DFT results

r2SCAN+U run on CrIr2V3O12 [Imm2, no. 44] finished: calculated band gap with spin-orbit coupling = 0.93 eV